First-principles data

| Crystal | Space group | Theory | Remark | Result |
|---|---|---|---|---|
| amorphous 41.7Ta$_{2}$O$_{5}$-25Bi$_{2}$O$_{3}$-33.3TiO$_{2}$ (mol%) | - | r²SCAN+rVV10 | a learned potential made the glass | minimum thermal conductivity κ$_{min}$ at room temperature from the Cahill model 0.70 W/m·K; Cahill-Pohl lower limit to the thermal conductivity at high T 0.74 W/m·K; longitudinal acoustic velocity 3.68 km s⁻¹; transverse elastic wave velocity 2.02 km s⁻¹ |
| K$_{5}$Cl$_{4}$F | I4/mmm | r²SCAN+rVV10 | - | energy separation between the two highest valence bands 0.00 eV |